First-principles data

Hf(0001)/W-terminated WC(0001) interface | r²SCAN+rVV10 (remark: this method failed its lab check) | W_sep: 4.57 J/m² | W_adh (upper limit 2 × metal surface energy): 4.33 J/m² | Young's contact angle: 0 °